ordered Zr0.5Ti0.5RuTe (P-4m2), temperature: 300
functional: Boltzmann equation in PET-MAD, on a structure that the potential relaxed and DFT didn't
MLIP-BTE ⟨κ_lat⟩ at 300 K: 11.10 W/(m·K)
highest principal lattice thermal conductivity at 300 K from the Peierls–Boltzmann equation with a machine-learned force field: 11.89 W/(m·K)
MLIP-BTE phonon thermal conductivity at 300 K, minimised over all directions: 9.53 W/(m·K)
lattice thermal conductivity anisotropy ratio κ_max/κ_min at 300 K (BTE, machine-learned potential): 1.25
isotropic average of κl at 300 K in the absence of isotopic disorder (MLFF-based Boltzmann transport calculation): 11.59 W/(m·K)
mean ratio of phonon linewidth to phonon frequency at 300 K from the Boltzmann equation with MLIP force constants: 0.50 %

BiRhSe (P2_13), temperature: 300
functional: Boltzmann equation in PET-MAD, on a structure that the potential relaxed and DFT didn't
MLIP-BTE ⟨κ_lat⟩ at 300 K: 10.12 W/(m·K)
highest principal lattice thermal conductivity at 300 K from the Peierls–Boltzmann equation with a machine-learned force field: 10.12 W/(m·K)
MLIP-BTE phonon thermal conductivity at 300 K, minimised over all directions: 10.12 W/(m·K)
lattice thermal conductivity anisotropy ratio κ_max/κ_min at 300 K (BTE, machine-learned potential): 1.00
isotropic average of κl at 300 K in the absence of isotopic disorder (MLFF-based Boltzmann transport calculation): 10.26 W/(m·K)
mean ratio of phonon linewidth to phonon frequency at 300 K from the Boltzmann equation with MLIP force constants: 0.38 %

AlAsBePo (R3m), temperature: 300
functional: Boltzmann equation in PET-MAD, on a structure that the potential relaxed and DFT didn't
MLIP-BTE ⟨κ_lat⟩ at 300 K: 46.80 W/(m·K)
highest principal lattice thermal conductivity at 300 K from the Peierls–Boltzmann equation with a machine-learned force field: 52.14 W/(m·K)
MLIP-BTE phonon thermal conductivity at 300 K, minimised over all directions: 36.12 W/(m·K)
lattice thermal conductivity anisotropy ratio κ_max/κ_min at 300 K (BTE, machine-learned potential): 1.44
isotropic average of κl at 300 K in the absence of isotopic disorder (MLFF-based Boltzmann transport calculation): 46.80 W/(m·K)
mean ratio of phonon linewidth to phonon frequency at 300 K from the Boltzmann equation with MLIP force constants: 0.40 %

SnPN3 (P21), temperature: 300
functional: Boltzmann equation in PET-MAD, on a structure that the potential relaxed and DFT didn't
MLIP-BTE ⟨κ_lat⟩ at 300 K: 10.94 W/(m·K)
highest principal lattice thermal conductivity at 300 K from the Peierls–Boltzmann equation with a machine-learned force field: 13.85 W/(m·K)
MLIP-BTE phonon thermal conductivity at 300 K, minimised over all directions: 8.79 W/(m·K)
lattice thermal conductivity anisotropy ratio κ_max/κ_min at 300 K (BTE, machine-learned potential): 1.58
isotropic average of κl at 300 K in the absence of isotopic disorder (MLFF-based Boltzmann transport calculation): 11.10 W/(m·K)
mean ratio of phonon linewidth to phonon frequency at 300 K from the Boltzmann equation with MLIP force constants: 1.39 %

ILaMgO6 (P-31c), temperature: 300
functional: Boltzmann equation in PET-MAD, on a structure that the potential relaxed and DFT didn't
MLIP-BTE ⟨κ_lat⟩ at 300 K: 6.94 W/(m·K)
highest principal lattice thermal conductivity at 300 K from the Peierls–Boltzmann equation with a machine-learned force field: 7.43 W/(m·K)
MLIP-BTE phonon thermal conductivity at 300 K, minimised over all directions: 5.96 W/(m·K)
lattice thermal conductivity anisotropy ratio κ_max/κ_min at 300 K (BTE, machine-learned potential): 1.25
isotropic average of κl at 300 K in the absence of isotopic disorder (MLFF-based Boltzmann transport calculation): 6.96 W/(m·K)
mean ratio of phonon linewidth to phonon frequency at 300 K from the Boltzmann equation with MLIP force constants: 1.36 %

CaBe2P2 (P-3m1), temperature: 300
functional: Boltzmann equation in PET-MAD, on a structure that the potential relaxed and DFT didn't
MLIP-BTE ⟨κ_lat⟩ at 300 K: 22.77 W/(m·K)
highest principal lattice thermal conductivity at 300 K from the Peierls–Boltzmann equation with a machine-learned force field: 25.39 W/(m·K)
MLIP-BTE phonon thermal conductivity at 300 K, minimised over all directions: 17.52 W/(m·K)
lattice thermal conductivity anisotropy ratio κ_max/κ_min at 300 K (BTE, machine-learned potential): 1.45
isotropic average of κl at 300 K in the absence of isotopic disorder (MLFF-based Boltzmann transport calculation): 23.52 W/(m·K)
mean ratio of phonon linewidth to phonon frequency at 300 K from the Boltzmann equation with MLIP force constants: 0.65 %